Simulation summary

MnSe (Fm-3m)
functional: DFT-r2SCAN
remark: not the ground state
unit-cell volume (Z = 4): 163.8 Å³

V<sub>7</sub>B<sub>6</sub>S<sub>6</sub> (P-31m)
functional: DFT-PBE
cell volume V (19 atoms): 225.0 Å³

Ni2SiO4 (Fd-3m)
functional: r2SCAN+U
unit cell volume: 523.0 Å³
number of formula units Z: 8

Lu<sub>2</sub>C (P-3m1)
functional: rMS-RPBEl
volume of the unit cell (3 atoms): 63.87 Å³

Ni3InSn2 (P6/mmm)
functional: r2SCAN-L
unit cell volume (Z = 1): 103.9 Å³
volume per atom: 17.32 Å³

In<sub>3</sub>AlAs<sub>3</sub>N (R3m)
functional: DFT-PBEsol
volume of the unit cell (hexagonal axes): 558.5 Å³
number of formula units Z: 3

V3Ru (Cmcm)
functional: PET-MAD-S 1.6 (machine-learned potential)
cell volume V (16 atoms): 211.8 Å³

α-SnSe
functional: DFT-r2SCAN
unit cell volume (8 atoms): 226.3 Å³